Simulation summary

LaYO4 (P21/m, No. 11); HSE06; theoretical Eg^dir: 5.59 eV; theoretical density: 5.74 g/cm³; signed distance to the hull of all other phases (positive above): 39 meV per atom
Ca5Ge2As6 (Pbam, No. 55); HSE06; theoretical Eg^dir: 0.53 eV; theoretical band gap in the presence of spin-orbit coupling: 0.44 eV; theoretical min. direct gap (incl. SOC): 0.47 eV